Calculated properties

DFT (r2SCAN) run on ZrHf2C2 (space group Immm) finished: electron-phonon interaction constant lambda = 0.380, electron mean free path at 300 K = 6.440 nm
DFT (r2SCAN) run on Ta2RuN3 (space group P-6) finished: electronic density of states near the Fermi level (within about 0.2 eV) = 0.626 states/eV per atom
r²SCAN shifted to the HSE06 gap run on NaSi3As3 (space group Pbam) finished: n_a(589 nm) = 3.45, refractive index along the b axis at 589 nm = 3.28, refractive index at 589 nm for light polarized along c = 3.59
DFT (r2SCAN) run on Sc2Pd2Ag (space group P4/mbm) finished: R at λ = 450 nm = 41 %, R at λ = 550 nm = 47 %, R at λ = 633 nm = 54 %, R at λ = 650 nm = 54 %